Crystal, Symmetry, Functional, Remark, Result
tetragonal Ga2TeSe4, I4/m, r2SCAN with spin–orbit coupling, -, undoped conductivity σ divided by scattering time τ at 900 K 0.00026 ×10¹⁸ per Ω m s
AuSiAs, C2, r2SCAN with spin–orbit coupling, "The undoped crystal's own electrons and holes change the coefficient by 10 μV/K or more up to 10¹⁸ per cm³ at 600 K and up to 10¹⁹ at 900 K, and the second set's often at heavier doping and lower temperature too. Those values hang on the gap, and on giving electrons and holes the same relaxation time. r2SCAN usually makes a gap too narrow. HSE06 gives these bands a gap of 0.78 eV", smallest principal value of intrinsic σ/τ at 300 K 1.6e-05 ×10¹⁸ per Ω m s; smallest principal value of intrinsic σ/τ at 600 K 0.020 ×10¹⁸ per Ω m s; smallest principal value of intrinsic σ/τ at 900 K 0.30 ×10¹⁸ per Ω m s
orthorhombic ZrGeTeSe3, Cmc21, HSE06 with spin–orbit coupling, -, "undoped electrical conductivity over relaxation time along the a axis at 600 K 0.0012 ×10¹⁸ per Ω m s; undoped electrical conductivity over relaxation time along the a axis at 900 K 0.038 ×10¹⁸ per Ω m s; σb/τ (undoped, 600 K) 0.00081 ×10¹⁸ per Ω m s; σb/τ (undoped, 900 K) 0.022 ×10¹⁸ per Ω m s; σcc/τ at zero doping and T = 600 K 0.0014 ×10¹⁸ per Ω m s; σcc/τ at zero doping and T = 900 K 0.038 ×10¹⁸ per Ω m s"
hexagonal NaNbSe2, P63/mmc, HSE06 with spin–orbit coupling, -, undoped electrical conductivity over relaxation time along the a axis at 600 K 0.00074 ×10¹⁸ per Ω m s; undoped electrical conductivity over relaxation time along the a axis at 900 K 0.035 ×10¹⁸ per Ω m s; σcc/τ at zero doping and T = 600 K 0.00094 ×10¹⁸ per Ω m s; σcc/τ at zero doping and T = 900 K 0.039 ×10¹⁸ per Ω m s
tetragonal TaO2, I41/a, HSE06 with spin–orbit coupling, -, undoped conductivity σ divided by scattering time τ at 900 K 0.0038 ×10¹⁸ per Ω m s
hexagonal ZnO, P63mc, r2SCAN with spin–orbit coupling, "The undoped crystal's own electrons and holes change the coefficient by 10 μV/K or more up to 10¹⁸ per cm³ at 900 K, and the second set's often at heavier doping and lower temperature too. Those values hang on the gap, and on giving electrons and holes the same relaxation time. r2SCAN usually makes a gap too narrow", undoped conductivity σ divided by scattering time τ at 600 K 0.00011 ×10¹⁸ per Ω m s; undoped conductivity σ divided by scattering time τ at 900 K 0.0081 ×10¹⁸ per Ω m s
SrSn3Te4, P4/mmm, r2SCAN with spin–orbit coupling, "The undoped crystal's own electrons and holes change the coefficient by 10 μV/K or more up to 10¹⁸ per cm³ at 600 K and up to 10¹⁹ at 900 K, and the second set's often at heavier doping and lower temperature too. Those values hang on the gap, and on giving electrons and holes the same relaxation time. r2SCAN usually makes a gap too narrow. HSE06 gives these bands a gap of 0.29 eV", undoped electrical conductivity over relaxation time along the a axis at 300 K 0.048 ×10¹⁸ per Ω m s; undoped electrical conductivity over relaxation time along the a axis at 600 K 0.66 ×10¹⁸ per Ω m s; undoped electrical conductivity over relaxation time along the a axis at 900 K 2.7 ×10¹⁸ per Ω m s; σcc/τ at zero doping and T = 300 K 0.040 ×10¹⁸ per Ω m s; σcc/τ at zero doping and T = 600 K 0.39 ×10¹⁸ per Ω m s; σcc/τ at zero doping and T = 900 K 1.2 ×10¹⁸ per Ω m s
hexagonal BaCuAs, P-6m2, r2SCAN with spin–orbit coupling, "The undoped crystal's own electrons and holes change the coefficient by 10 μV/K or more up to 10¹⁸ per cm³ at 300 K, up to 10¹⁹ at 600 K and up to 10²⁰ at 900 K, and the second set's often at heavier doping and lower temperature too. Those values hang on the gap, and on giving electrons and holes the same relaxation time. r2SCAN usually makes a gap too narrow. HSE06 gives these bands a gap of 0.55 eV", undoped electrical conductivity over relaxation time along the a axis at 300 K 0.35 ×10¹⁸ per Ω m s; undoped electrical conductivity over relaxation time along the a axis at 600 K 4.1 ×10¹⁸ per Ω m s; undoped electrical conductivity over relaxation time along the a axis at 900 K 11 ×10¹⁸ per Ω m s; σcc/τ at zero doping and T = 300 K 0.090 ×10¹⁸ per Ω m s; σcc/τ at zero doping and T = 600 K 1.0 ×10¹⁸ per Ω m s; σcc/τ at zero doping and T = 900 K 2.7 ×10¹⁸ per Ω m s
tetragonal Nd2BiN, P4/nmm, r2SCAN with spin–orbit coupling, "The undoped crystal's own electrons and holes change the coefficient by 10 μV/K or more up to 10²⁰ per cm³ at 300 K, up to 10²¹ at 600 K and up to 10²¹ at 900 K, and the second set's often at heavier doping and lower temperature too. Those values, of which some even have their sign reversed, hang on the overlap, and on giving electrons and holes the same relaxation time. r2SCAN can close a real gap. In the DFT code and without spin-orbit coupling, HSE06 gives these bands no gap", undoped electrical conductivity over relaxation time along the a axis at 300 K 26 ×10¹⁸ per Ω m s; undoped electrical conductivity over relaxation time along the a axis at 600 K 27 ×10¹⁸ per Ω m s; undoped electrical conductivity over relaxation time along the a axis at 900 K 32 ×10¹⁸ per Ω m s; σcc/τ at zero doping and T = 300 K 26 ×10¹⁸ per Ω m s; σcc/τ at zero doping and T = 600 K 31 ×10¹⁸ per Ω m s; σcc/τ at zero doping and T = 900 K 36 ×10¹⁸ per Ω m s
CdSbP, C2, r2SCAN with spin–orbit coupling, "The undoped crystal's own electrons and holes change the coefficient by 10 μV/K or more up to 10¹⁸ per cm³ at 600 K and up to 10¹⁹ at 900 K, and the second set's often at heavier doping and lower temperature too. Those values hang on the gap, and on giving electrons and holes the same relaxation time. r2SCAN usually makes a gap too narrow. HSE06 gives these bands a gap of 0.69 eV", undoped conductivity σ divided by scattering time τ at 300 K 0.00022 ×10¹⁸ per Ω m s; undoped conductivity σ divided by scattering time τ at 600 K 0.065 ×10¹⁸ per Ω m s; undoped conductivity σ divided by scattering time τ at 900 K 0.58 ×10¹⁸ per Ω m s
tetragonal Al2SiSe, I-42d, r2SCAN with spin–orbit coupling, -, undoped electrical conductivity over relaxation time along the a axis at 900 K 0.0019 ×10¹⁸ per Ω m s; σcc/τ at zero doping and T = 900 K 0.0017 ×10¹⁸ per Ω m s
triclinic TlC3H2Se, P-1, r2SCAN with spin–orbit coupling, -, undoped conductivity σ divided by scattering time τ at 900 K 0.0011 ×10¹⁸ per Ω m s